We ran r²SCAN on YCu4Al8 (space group No. 139) and found that its plasma energy is 4.5 eV, its root mean square Fermi speed is 0.69 ×10⁶ m/s, its states of both spins at Fermi level is 0.25 per eV per atom, its electron phonon coupling lambda is 0.25, its transport electron phonon coupling is 0.25 and its phonon energy below which half of the transport coupling lies is 22 meV.
When KC8 (space group Fddd) is calculated with r²SCAN, the plasma energy is 4.2 eV, the root mean square Fermi speed is 0.63 ×10⁶ m/s, the coupling weighted logarithmic mean phonon energy is 66 meV, the coupling weighted root mean square phonon energy is 120 meV, the lambda times mean square phonon energy is 6600 meV² and the phonon energy below which half of lambda lies is 120 meV. In the lab, it shows a plasma energy of 5.8 eV (unscreened, graphite intercalation compound, EELS).
When Zr10Ge6C (space group No. 162) is calculated with r²SCAN, the plasma energy is 2.3 eV, the root mean square Fermi speed is 0.30 ×10⁶ m/s, the states of both spins at Fermi level is 0.43 per eV per atom, the electron phonon coupling lambda is 0.37, the transport electron phonon coupling is 0.39 and the phonon energy below which half of the transport coupling lies is 16 meV.
When ScRe2 (space group P63/mmc) is calculated with r²SCAN, the plasma energy is 4.3 eV, the root mean square Fermi speed is 0.43 ×10⁶ m/s, the coupling weighted logarithmic mean phonon energy is 17 meV, the coupling weighted root mean square phonon energy is 18 meV, the lambda times mean square phonon energy is 210 meV² and the phonon energy below which half of lambda lies is 17 meV.
When CaIrGe3 (space group No. 107) is calculated with r²SCAN, the plasma energy (a) is 3.8 eV and the plasma energy (c) is 4.9 eV.
We ran r²SCAN on RuSn2 (space group No. 140) and found that its plasma energy is 5.5 eV, its root mean square Fermi speed is 0.66 ×10⁶ m/s, its states of both spins at Fermi level is 0.53 per eV per atom, its electron phonon coupling lambda is 0.49, its transport electron phonon coupling is 0.52 and its phonon energy below which half of the transport coupling lies is 11 meV.
When NdPdGe2 (space group No. 63) is calculated with r²SCAN, the plasma energy is 4.6 eV, the root mean square Fermi speed is 0.71 ×10⁶ m/s, the states of both spins at Fermi level is 0.32 per eV per atom, the electron phonon coupling lambda is 0.54, the transport electron phonon coupling is 0.54 and the phonon energy below which half of the transport coupling lies is 11 meV.
When RuO3 (space group P6322) is calculated with r²SCAN, the plasma energy is 2.4 eV, the root mean square Fermi speed is 0.27 ×10⁶ m/s, the states of both spins at Fermi level is 0.31 per eV per atom, the electron phonon coupling lambda is 0.26, the transport electron phonon coupling is 0.26 and the phonon energy below which half of the transport coupling lies is 49 meV.
When TaGe (space group P213) is calculated with PBEsol + spin-orbit coupling, the plasma energy is 4.0 eV, the root mean square Fermi speed is 0.55 ×10⁶ m/s, the states of both spins at Fermi level is 0.34 per eV per atom, the electron phonon coupling lambda is 0.32, the transport electron phonon coupling is 0.32 and the phonon energy below which half of the transport coupling lies is 16 meV.
When ScGe2 (space group No. 141) is calculated with r²SCAN, the plasma energy (a) is 5.8 eV and the plasma energy (c) is 3.0 eV.
We ran r²SCAN on SrMgPd (space group No. 62) and found that its plasma energy is 4.0 eV, its root mean square Fermi speed is 0.62 ×10⁶ m/s, its coupling weighted logarithmic mean phonon energy is 12 meV, its coupling weighted root mean square phonon energy is 16 meV, its lambda times mean square phonon energy is 51 meV² and its phonon energy below which half of lambda lies is 11 meV.
When YCuSi (space group No. 194) is calculated with r²SCAN, the plasma energy is 2.8 eV, the root mean square Fermi speed is 0.35 ×10⁶ m/s, the coupling weighted logarithmic mean phonon energy is 17 meV, the coupling weighted root mean square phonon energy is 22 meV, the lambda times mean square phonon energy is 150 meV² and the phonon energy below which half of lambda lies is 17 meV.
We ran r²SCAN on YRh3B2 (space group No. 191) and found that its plasma energy (a) is 2.9 eV and its plasma energy (c) is 7.4 eV.
When Ta2C (space group No. 58) is calculated with PBEsol + spin-orbit coupling, the plasma energy (a) is 2.7 eV, the plasma energy (b) is 2.6 eV and the plasma energy (c) is 2.3 eV.
When Pd3Bi2S2 (space group I213) is calculated with r²SCAN, the plasma energy is 3.4 eV, the root mean square Fermi speed is 0.65 ×10⁶ m/s, the coupling weighted logarithmic mean phonon energy is 7.4 meV, the coupling weighted root mean square phonon energy is 12 meV, the lambda times mean square phonon energy is 51 meV² and the phonon energy below which half of lambda lies is 6.6 meV.
We ran PBEsol + spin-orbit coupling on La2NiPt3Si4 (space group P-4m2) and found that its plasma energy is 3.9 eV, its root mean square Fermi speed is 0.41 ×10⁶ m/s, its coupling weighted logarithmic mean phonon energy is 12 meV, its coupling weighted root mean square phonon energy is 18 meV, its lambda times mean square phonon energy is 240 meV² and its phonon energy below which half of lambda lies is 11 meV.
We ran r²SCAN on Ba3Ir4Sn4 (space group No. 217) and found that its plasma energy is 2.5 eV, its root mean square Fermi speed is 0.31 ×10⁶ m/s, its states of both spins at Fermi level is 0.65 per eV per atom, its electron phonon coupling lambda is 0.47, its transport electron phonon coupling is 0.45 and its phonon energy below which half of the transport coupling lies is 11 meV.
When TiCu2P (space group I41/amd) is calculated with r²SCAN, the plasma energy is 3.1 eV, the root mean square Fermi speed is 0.30 ×10⁶ m/s, the coupling weighted logarithmic mean phonon energy is 20 meV, the coupling weighted root mean square phonon energy is 26 meV, the lambda times mean square phonon energy is 310 meV² and the phonon energy below which half of lambda lies is 22 meV.
We ran PBEsol on MnRh4Zn3 (space group No. 47) and found that its plasma energy (carriers by spin, majority) is 2.7 eV, its states at Fermi level (carriers by spin, majority) is 0.29 per eV per atom, its electron phonon coupling lambda (carriers by spin, majority) is 0.26, its transport electron phonon coupling (carriers by spin, majority) is 0.27, its plasma energy (carriers by spin, minority) is 3.5 eV and its states at Fermi level (carriers by spin, minority) is 0.22 per eV per atom.
When HfMoP (space group No. 189) is calculated with r²SCAN, the plasma energy is 2.6 eV, the root mean square Fermi speed is 0.35 ×10⁶ m/s, the coupling weighted logarithmic mean phonon energy is 21 meV, the coupling weighted root mean square phonon energy is 26 meV, the lambda times mean square phonon energy is 180 meV² and the phonon energy below which half of lambda lies is 22 meV.
When Cr3Si-type Nb3Si is calculated with r²SCAN, the plasma energy is 4.1 eV, the root mean square Fermi speed is 0.30 ×10⁶ m/s, the states of both spins at Fermi level is 1.16 per eV per atom, the electron phonon coupling lambda is 1.69, the transport electron phonon coupling is 1.66 and the phonon energy below which half of the transport coupling lies is 17 meV.
We ran r²SCAN on DyNiIn2 (space group No. 63) and found that its plasma energy is 3.7 eV, its root mean square Fermi speed is 0.52 ×10⁶ m/s, its coupling weighted logarithmic mean phonon energy is 12 meV, its coupling weighted root mean square phonon energy is 14 meV, its lambda times mean square phonon energy is 51 meV² and its phonon energy below which half of lambda lies is 11 meV.
When NdZn3 (space group Pnma) is calculated with r²SCAN, the plasma energy is 3.3 eV, the root mean square Fermi speed is 0.38 ×10⁶ m/s, the states of both spins at Fermi level is 0.55 per eV per atom, the electron phonon coupling lambda is 0.67, the transport electron phonon coupling is 0.69 and the phonon energy below which half of the transport coupling lies is 10 meV.
We ran r²SCAN on MnP-type ZrTe (space group Pnma) and found that its plasma energy (a) is 2.1 eV, its plasma energy (b) is 2.2 eV and its plasma energy (c) is 1.6 eV.